First-principles data

Calculations on the W-Mo compound W₃Mo₄ [No. 42] (at a pressure of 6 GPa) with MS-B86bl yield a density of states within about 0.2 eV of the Fermi level of 0.550 states/eV per atom.

Calculations on VRu3 [I4/mmm] (on the lattice of VNi3) with N12 yield a density of states within about 0.2 eV of the Fermi level of 0.807 states/eV per atom and a mean Fermi velocity of 5.723 10⁵ m/s.

Calculations on the (110) surface of TiWN (titanium tungsten nitride) [No. 109] (6.0-Å-thick slab) with r2SCAN meta-GGA yield a density of states within about 0.2 eV of the Fermi level of 0.759 states/eV per atom.

Calculations on Ni2In-type Mg₂Si with HSE06 hybrid DFT yield a density of states within about 0.2 eV of the Fermi level of 0.378 states/eV per atom.